Pa2RbBr11 (space group I4/mcm, no. 140)
functional: r²SCAN+rVV10
ΔE_hull: 58 meV/atom
cohesive energy of the solid: 3.80 eV atom⁻¹
crystal density: 3.96 g cm⁻³
formation energy with SOC: -1.608 eV atom⁻¹

CdTl2GeS4 (space group I-42m, no. 121)
functional: r²SCAN+rVV10
ΔE_hull: 0.0 meV/atom
cohesive energy of the solid: 3.37 eV atom⁻¹
crystal density: 6.14 g cm⁻³
formation energy with SOC: -0.531 eV atom⁻¹

IrIn2Na2O6 (space group C2/m, no. 12)
functional: r2SCAN meta-GGA
ΔE_hull: 74 meV/atom
cohesive energy of the solid: 4.38 eV atom⁻¹
crystal density: 6.48 g cm⁻³
formation energy with SOC: -1.562 eV atom⁻¹

B1 SrSe
functional: r²SCAN+rVV10
ΔE_hull: 0.0 meV/atom
cohesive energy of the solid: 4.71 eV atom⁻¹
crystal density: 4.55 g cm⁻³
experimental value: cohesive energy = 776 kJ/mol (heats of formation), density = 4.54 g/cm³

KTlBeI4 (space group P21/m)
functional: r²SCAN+rVV10
ΔE_hull: 3 meV/atom
cohesive energy of the solid: 2.83 eV atom⁻¹
crystal density: 4.87 g cm⁻³
formation energy with SOC: -0.940 eV atom⁻¹

Cs2MgGeS4 (space group Fddd)
functional: r²SCAN+rVV10
ΔE_hull: 34 meV/atom
cohesive energy of the solid: 3.73 eV atom⁻¹
crystal density: 3.27 g cm⁻³

Tl2ScPuSe4 (space group P2/m)
functional: r²SCAN+rVV10
ΔE_hull: 13 meV/atom
cohesive energy of the solid: 4.34 eV atom⁻¹
crystal density: 7.58 g cm⁻³
formation energy with SOC: -1.366 eV atom⁻¹

PdPoCl2 (space group P21/m)
functional: r²SCAN+rVV10
ΔE_hull: 0.0 meV/atom
cohesive energy of the solid: 3.07 eV atom⁻¹
crystal density: 6.65 g cm⁻³
formation energy with SOC: -0.647 eV atom⁻¹

FeOF (space group Pmn21)
functional: r²SCAN+U
ΔE_hull: 7 meV/atom
crystal density: 4.55 g cm⁻³
experimental value: FeOF (rutile, P42/mnm): density = 4.58 g/cm³ (X-ray density, X-ray cell)

Nb2LaCs3O8 (space group P-3m1, no. 164)
functional: r2SCAN meta-GGA
ΔE_hull: 6 meV/atom
cohesive energy of the solid: 5.79 eV atom⁻¹
crystal density: 4.66 g cm⁻³

Sn2ULi3Te6 (space group C2/m, no. 12)
functional: r²SCAN+rVV10
ΔE_hull: 45 meV/atom
cohesive energy of the solid: 3.49 eV atom⁻¹
crystal density: 6.05 g cm⁻³
formation energy with SOC: -0.760 eV atom⁻¹

Al2CuAgSe4 (space group I-42m, no. 121)
functional: r2SCAN meta-GGA
ΔE_hull: 34 meV/atom
cohesive energy of the solid: 3.72 eV atom⁻¹
crystal density: 4.88 g cm⁻³

MoNpNiO6 (space group P-31c, no. 163)
functional: r²SCAN+U
ΔE_hull: 190 meV/atom
crystal density: 7.74 g cm⁻³

Na2Zr4(AsO4)3(PO4)3 (space group R32)
functional: r2SCAN meta-GGA
ΔE_hull: 5 meV/atom
cohesive energy of the solid: 5.71 eV atom⁻¹
crystal density: 3.43 g cm⁻³

TbO2H2Cl (space group P21/m, no. 11)
functional: r2SCAN meta-GGA
remark: 4f levels left out
ΔE_hull: 0.0 meV/atom
crystal density: 5.30 g cm⁻³

Cs3Mg2CdF9 (space group P-3m1)
functional: r2SCAN meta-GGA
ΔE_hull: 26 meV/atom
cohesive energy of the solid: 4.19 eV atom⁻¹
crystal density: 5.18 g cm⁻³

CaLiOCl (space group P63mc, no. 186)
functional: r2SCAN meta-GGA
ΔE_hull: 65 meV/atom
cohesive energy of the solid: 4.53 eV atom⁻¹
crystal density: 2.39 g cm⁻³

Ga2LiNaCl8 (space group I-4m2, no. 119)
functional: r²SCAN+rVV10
ΔE_hull: 60 meV/atom
cohesive energy of the solid: 3.23 eV atom⁻¹
crystal density: 2.48 g cm⁻³

FrBiCl14 (space group P1)
functional: r²SCAN+rVV10
ΔE_hull: 69 meV/atom
crystal density: 2.84 g cm⁻³
formation energy with SOC: -0.657 eV atom⁻¹

WOsCsO6 (space group Imma, no. 74)
functional: r2SCAN meta-GGA
ΔE_hull: 0.0 meV/atom
cohesive energy of the solid: 5.67 eV atom⁻¹
crystal density: 7.40 g cm⁻³
formation energy with SOC: -1.910 eV atom⁻¹

CuSb2F12 (space group P-1, no. 2)
functional: r²SCAN+rVV10
ΔE_hull: 0.0 meV/atom
cohesive energy of the solid: 3.72 eV atom⁻¹
crystal density: 4.66 g cm⁻³
formation energy with SOC: -2.360 eV atom⁻¹

Pb2CdO2F2 (space group C2/m)
functional: r²SCAN+rVV10
ΔE_hull: 28 meV/atom
cohesive energy of the solid: 3.97 eV atom⁻¹
crystal density: 8.13 g cm⁻³
formation energy with SOC: -1.746 eV atom⁻¹

Na2GaCrO4 (space group P2/m)
functional: r²SCAN+U
ΔE_hull: 10 meV/atom
crystal density: 4.71 g cm⁻³

Sn4Zn3BaO12 (space group Im-3, no. 204)
functional: r2SCAN meta-GGA
ΔE_hull: 79 meV/atom
cohesive energy of the solid: 4.55 eV atom⁻¹
crystal density: 7.02 g cm⁻³
formation energy with SOC: -1.864 eV atom⁻¹